DFT results

Ca2Mg2SeS3 (Amm2)
functional: HSE06
cell volume V (16 atoms): 367.6 Å³

MgS (magnesium monosulfide) (R3m)
functional: r2SCAN
conventional cell volume (hexagonal axes, Z = 12): 544.5 Å³